{"formula": "MgZn2O3", "sg": "#186", "xc": "r²SCAN", "volume of the conventional unit cell [Å³]": 142.2, "number of formula units Z": 2, "volume per atom [Å³]": 11.85}
{"formula": "In4BiSb3O8", "sg": "#166", "xc": "PBEsol", "volume of the conventional unit cell (hexagonal axes) [Å³]": 770.1, "number of formula units Z": 3, "volume per atom [Å³]": 16.04}
{"formula": "Pd2TlTe", "sg": "#57", "xc": "r2SCAN+rVV10", "volume of the conventional unit cell (16 atoms) [Å³]": 339.7, "volume per atom [Å³]": 21.23}
{"formula": "matlockite-type SrClF", "xc": "PBE", "volume of the conventional unit cell [Å³]": 122.5, "number of atoms in the cell": 6, "volume per atom [Å³]": 20.41}
{"formula": "SrMg2O3", "sg": "#71", "xc": "HSE06", "volume of the conventional unit cell (Z = 2) [Å³]": 146.2}
{"formula": "CdPdAu6", "sg": "#139", "xc": "HSEsol", "volume of the conventional unit cell (16 atoms) [Å³]": 269.4}
{"formula": "Y3Rh7Pt2", "sg": "#166", "xc": "r²SCAN", "volume of the conventional unit cell (hexagonal axes) [Å³]": 624.2, "number of atoms in the cell": 36, "volume per atom [Å³]": 17.34}
{"formula": "CeAm4N5", "sg": "R-3m", "xc": "r²SCAN", "volume of the conventional unit cell (hexagonal axes, Z = 3) [Å³]": 476.1, "volume per atom [Å³]": 15.87}